r2SCAN predicts that Tc2TaHf (No. 225) has a modulus of rigidity (G) of 104 GPa and a modulus of elasticity in tension of 271 GPa.

r2SCAN gives Al3FeBa (No. 221) an elastic constant C11 of 171 GPa, an elastic constant C12 of -0.4 GPa and an elastic constant C44 of 40.1 GPa.

r2SCAN with HSE06 band edges predicts that Mg-site B in periclase (MgO) has a zero-phonon energy for hole capture at a centre of charge 0 of 5.52 eV, a Franck-Condon shift d_FC for capture of a hole by a center of charge 0 of 1.93 eV, a PL band maximum ħω_max for radiative capture of a VBM hole in charge state 0 of 3.59 eV and a 300 K emission peak width (FWHM) for capture of a VBM hole by the 0 charge state of 0.98 eV.

r2SCAN+U predicts that VDy2O5 (No. 14) has a mean Bader charge on dysprosium atoms of 2.21 e, a mean Bader charge on vanadium atoms of 2.11 e and a mean Bader charge on oxygen atoms of -1.31 e.

r2SCAN with spin–orbit coupling gives C7H15NO5 (No. 4) a SOC-corrected r2SCAN band gap of 5.40 eV.

r2SCAN gives ZrCrCuS4 (No. 8) an elastic constant C44 of 44.8 GPa, an elastic constant C55 of 17.2 GPa, an elastic constant C66 of 17.9 GPa, an elastic constant C15 of 5.9 GPa, an elastic constant C25 of 4.3 GPa and an elastic constant C35 of -9.1 GPa.

r2SCAN+U predicts that VCrAsO6 (No. 102) has a mean atomic volume of 9.6 Å³ per atom.

PET-OMAD-S (machine-learned potential) gives tetragonal ZrO2 (at 20 GPa) a G_H of 123.1 GPa, a VRH Young's modulus of 323.2 GPa, a stiffness matrix element C11 of 484.9 GPa, a stiffness matrix element C12 of 297.6 GPa, a stiffness matrix element C13 of 139.8 GPa and a stiffness matrix element C33 of 486.2 GPa. In experiments on ZrO2 (monoclinic, P21/c) at ambient pressure, the shear modulus is 96.3 GPa (polycrystal, 298 K). In experiments on ZrO2 (tetragonal, P42/nmc) at ambient pressure, the Young's modulus is 210 GPa (ceramic, Y2O3-stabilised (Y-TZP)).